{"compound": "CaFeCmO4", "space_group": "Cmc21", "method": "r²SCAN+U", "average QTAIM atomic volume of Ca [Å³]": 11.9, "average QTAIM atomic volume of Fe [Å³]": 7.1, "mean atomic basin volume of curium from Bader analysis [Å³]": 17.2, "average QTAIM atomic volume of O [Å³]": 13.3}